Simulation summary

amorphous C52Si24H19O5 at 2.405 g/cm³
functional: r2SCAN+rVV10
remark: a learned potential made the glass
cell pressure: 2.2 GPa